First-principles data

Compound  Symmetry  expt.  Method  Result
calcium tin oxide Ca2Sn3O8  C2/m, no. 12  -  HSE06 hybrid DFT  calculated min. direct gap 4.60 eV; calculated band-gap energy (incl. SOC) 4.33 eV
manganese indium tin chloride MnInSnCl5  C2/c, no. 15  -  HSE06 hybrid DFT  calculated min. direct gap 4.01 eV; calculated band-gap energy (incl. SOC) 3.74 eV
LiAgGeF6  P-31c  -  HSE06 hybrid DFT  calculated min. direct gap 4.81 eV; calculated band-gap energy (incl. SOC) 4.70 eV; ρ_calc 4.11 g cm⁻³; energy relative to the most stable decomposition products -5 meV/atom
beryllium telluride (BeTe)  F-43m, no. 216  smallest direct gap = 4.1 eV (zinc blende, 300 K, optical reflection), band gap = 2.8 eV (zinc blende, 300 K, indirect, optical reflection)  HSE06 hybrid DFT  calculated min. direct gap 4.49 eV; calculated band-gap energy (incl. SOC) 2.38 eV
Cu2ZnSnTe2Se2  C2, no. 5  -  HSE06 hybrid DFT  calculated min. direct gap 0.60 eV; calculated band-gap energy (incl. SOC) 0.46 eV
HfZrSe2S4  Pm  -  r²SCAN+rVV10  calculated min. direct gap 0.99 eV
orthorhombic ZnSiN2  Pna21  -  HSEsol  calculated min. direct gap 5.26 eV
potassium vanadium telluride K3VTe4  I-43m, no. 217  -  r²SCAN+rVV10  calculated min. direct gap 0.71 eV; calculated band-gap energy (incl. SOC) 0.57 eV
Ag3Au3Ge10P12  R3m, no. 160  -  HSE06 hybrid DFT  calculated min. direct gap 0.92 eV
Al2Se2IBr  Cm, no. 8  -  HSE06 hybrid DFT  calculated min. direct gap 2.79 eV; calculated band-gap energy (incl. SOC) 2.67 eV; calculated SOC-corrected minimum direct gap 2.67 eV
FrPaBr6  R-3m  -  HSE06 hybrid DFT  calculated min. direct gap 3.35 eV; calculated band-gap energy (incl. SOC) 3.09 eV; calculated SOC-corrected minimum direct gap 3.09 eV
C8H5F3N2O  P-1  -  HSE06 hybrid DFT  calculated min. direct gap 3.43 eV; calculated band-gap energy (incl. SOC) 3.37 eV
rubidium vanadium chloride Rb6VCl8  Fm-3m, no. 225  -  HSE06 hybrid DFT  calculated min. direct gap 3.60 eV
calcium vanadium oxide Ca5V3O12  Pnma, no. 62  -  HSE06 hybrid DFT  calculated min. direct gap 0.64 eV
C16H10N4  C2, no. 5  -  HSE06 hybrid DFT  calculated min. direct gap 3.13 eV; calculated band-gap energy (incl. SOC) 3.13 eV
TlUTe2Br  P21/m, no. 11  -  HSE06 hybrid DFT  calculated min. direct gap 1.44 eV
GdHI2  P63/mmc, no. 194  -  HSE06 hybrid DFT  calculated min. direct gap 3.84 eV; calculated band-gap energy (incl. SOC) 3.41 eV
Ba5O(PO4)3  P63/m, no. 176  -  r2SCAN meta-GGA  calculated min. direct gap 1.59 eV
C14H16N2O4  Pc, no. 7  -  HSE06 hybrid DFT  calculated min. direct gap 4.61 eV; calculated band-gap energy (incl. SOC) 4.29 eV
silver palladium scandium oxide Ag3PdSc3O8  C2/m, no. 12  -  HSE06 hybrid DFT  calculated min. direct gap 2.37 eV; calculated band-gap energy (incl. SOC) 2.22 eV
Rb5SbO4F2  Amm2, no. 38  -  HSE06 hybrid DFT  calculated min. direct gap 4.62 eV; calculated band-gap energy (incl. SOC) 4.62 eV; calculated SOC-corrected minimum direct gap 4.62 eV
lithium calcium platinum oxide Li3Ca2PtO6  C2/m, no. 12  -  HSE06 hybrid DFT  calculated min. direct gap 1.14 eV
nickel cobalt oxide NiCo2O6  C2/m, no. 12  -  HSE06 hybrid DFT  calculated min. direct gap 2.31 eV
lutetium tantalum oxide LuTa7O19  P-6c2, no. 188  -  HSE06 hybrid DFT  calculated min. direct gap 4.87 eV; calculated band-gap energy (incl. SOC) 4.67 eV; calculated SOC-corrected minimum direct gap 4.77 eV
BaNbO(IO3)5  Cc, no. 9  band gap = 3.64 eV  HSE06 hybrid DFT  calculated min. direct gap 4.30 eV; calculated band-gap energy (incl. SOC) 4.23 eV; calculated SOC-corrected minimum direct gap 4.27 eV
gallium aluminum selenide GaAlSe3  Cmc21, no. 36  -  r²SCAN+rVV10  calculated min. direct gap 2.30 eV
indium aluminum antimonide InAl5Sb6  Cm, no. 8  -  HSE06 hybrid DFT  calculated min. direct gap 1.19 eV
RbBaSnNbO6  P4/nmm, no. 129  -  r2SCAN meta-GGA  calculated min. direct gap 3.68 eV
Na4SeS  P4/mmm  -  HSE06 hybrid DFT  calculated min. direct gap 3.24 eV; calculated band-gap energy (incl. SOC) 3.14 eV
CsGaP2  P21  -  r2SCAN meta-GGA  calculated min. direct gap 2.25 eV
GdFeO3-type lanthanum titanium trioxide  -  band gap = 0.2 eV (orthorhombic perovskite, Pbnm)  HSE06 hybrid DFT  calculated min. direct gap 1.99 eV
sodium chromium uranium oxide Na4Cr3UO14  P-1, no. 2  -  HSE06 hybrid DFT  calculated min. direct gap 3.87 eV; calculated band-gap energy (incl. SOC) 3.75 eV; calculated SOC-corrected minimum direct gap 3.75 eV